[r2SCAN shifted to the HSE06 gap] AuCrSe2 (R-3m): computed excess of the optical onset over the energy gap = 0.90 eV, direct absorption onset at α = 10 μm⁻¹ = 2.24 eV, absorption coefficient at 589 nm from direct transitions = 1.6 per μm, theoretical maximum power conversion efficiency of a 0.5 μm thick solar cell from direct absorption = 10.2 %
[HSE] Hf4WCN4 (I4mm): computed VBM–CBM gap = 0.0 eV
[r²SCAN] RhSnTe (P2_1/c): largest phonon frequency in the Brillouin zone = 236 cm⁻¹, highest LO phonon frequency at Γ = 236 cm⁻¹, average phonon frequency = 146 cm⁻¹, Debye characteristic temperature from the first moment of the phonon spectrum = 280 K, widest gap in the phonon density of states = 0 cm⁻¹, ZPVE = 27.2 meV/atom
[GGA-PBEsol] Sr4PbSeI2 (P2/m), on the lattice of Ba4PbSeI2: computed VBM–CBM gap = 0.0 eV
[r²SCAN] Sc4TaN5 (Immm): Sc 3d orbital occupancy per atom = 1.5, centroid of the occupied Sc 3d PDOS (EF = 0) = -4.13 eV, Ta 5d orbital occupancy per atom = 3.1, centroid of the occupied Ta 5d PDOS (EF = 0) = -4.62 eV, N 2p orbital occupancy per atom = 4.2, centroid of the occupied N 2p PDOS (EF = 0) = -4.57 eV
[r2SCAN+rVV10] CsK2Sn2Cl7 (Imm2): E above hull = 50 meV/atom, cohesion energy = 3.31 eV per atom, D_calc = 2.95 g cm⁻³, formation energy per atom including spin-orbit coupling = -1.742 eV per atom
[AM05] TaRh3Co3Al (Amm2): DOS near EF (about ±0.2 eV) = 0.992 states/eV per atom
[r²SCAN] YIr2In (Fm-3m): D_calc = 13.44 g cm⁻³, decomposition energy (negative if stable) = 151 meV/atom, cohesion energy = 5.75 eV per atom, DOS at EF = 0.12 per eV per atom